First-principles data

PBEsol run on anatase-type ZrO2 in I41/amd finished: unit cell volume = 170.4 Å³, number of formula units Z = 4